DFT results

Within the study of doping limits (r2SCAN+rVV10, against HSE06's band edges), HgSb<sub>4</sub>Te<sub>7</sub> (space group P-3m1) is found to have a n-type doping limit below the conduction-band bottom of 0.11 eV. Within the study of doping limits (r2SCAN, against HSE06's band edges), ordered Mg<sub>0.25</sub>Hg<sub>0.25</sub>Zn<sub>0.5</sub>S (space group I-42m) is found to have a n-type doping limit below the conduction-band bottom of 0.287 eV and a p-type doping limit above the valence-band top of 0.13 eV.